Simulation summary

According to MACE-MPA-0 (machine-learned potential), tetragonal N2 V1 Zr1 (space group P4/mmm, no. 123) (remark: not the ground state) has a cell volume V of 43.03 Å³, a number of atoms in the cell of 4 and a volume per atom of 10.76 Å³.

At the DFT-HSE06 level, orthorhombic Ir2 Rh1 Ta3 Zr6 (space group Cmmm, no. 65) shows a cell volume V of 453.9 Å³ and a number of atoms in the cell of 24.

At the DFT-r2SCAN level, hexagonal Fe1 Mo2 Ru2 Si1 (space group P-6m2, no. 187) shows a cell volume V of 84.00 Å³ and a number of atoms in the cell of 6.

According to DFT-PBE, tetragonal O5 Ti4 (space group I4/m, no. 87) has a cell volume V (Z = 2) of 184.2 Å³.

At the CHGNet 0.3.0 (machine-learned potential) level, FeCuSbAsO6 (space group R3) shows a cell volume V (hexagonal axes) of 363.8 Å³ and a number of atoms in the cell of 30.

At the DFT-r2SCAN level, trigonal Al4 Hg3 Li6 S14 Si1 (space group P3, no. 143) shows a cell volume V of 587.2 Å³ and a number of atoms in the cell of 28.

At the PET-OMAD-S (machine-learned potential) level, tetragonal zircon bismuth orthovanadate (space group I4_1/amd, no. 141) shows a cell volume V (24 atoms) of 341.1 Å³ and a volume per atom of 14.21 Å³.

According to DFT-r2SCAN, tetragonal Ag1 Al1 Se4 Zn2 (space group I-4, no. 82) has a cell volume V of 378.1 Å³ and a number of formula units Z of 2.

According to DFT-r2SCAN, orthorhombic Cs2 F7 Zn2 (space group Cmmm, no. 65) has a cell volume V of 390.5 Å³, a number of formula units Z of 2 and a volume per atom of 17.75 Å³.

According to DFT-r2SCAN, cuprite dicopper oxide has a cell volume V of 77.14 Å³ and a number of formula units Z of 2.

At the PBE+D3 level, rhombohedral Ga1 In2 Lu1 O6 (space group R3, no. 146) shows a cell volume V (hexagonal axes) of 376.2 Å³ and a number of atoms in the cell of 30.

According to r2SCAN+rVV10, monoclinic Ba4 I4 S1 (space group C2/m, no. 12) has a cell volume V (Z = 2) of 751.3 Å³.